{"formula": "PbGa2NpBr8", "sg": "P2/m", "xc": "r2SCAN+rVV10", "electron effective mass along an axis tilted 13 degrees from [10−1] [mₑ]": 14, "electron effective mass along an axis tilted 16 degrees from [101] [mₑ]": 17}
{"formula": "CaLuCuS3", "sg": "Cmcm", "xc": "DFT-HSE06", "calculated energy gap [eV]": 2.29}
{"formula": "ScRh2NiB", "sg": "P4/mmm", "case": "Mn substituting for Rh, 1 in 12", "xc": "PET-OMat-S (machine-learned potential)", "substitution energy [eV]": 1.24}
{"formula": "alpha-quartz germanium dioxide", "sg": "P3_121", "case": "vacancy on the O sublattice complexed with a vacancy on the O sublattice (VO–VO)", "xc": "DFT-r2SCAN", "remark": "v_O–v_O(+4) may not be converged", "association energy (V_O[2+] + V_O[2+] ⇌ (V_O-V_O)[4+], energy cost of separating the pair) [eV]": 0.03}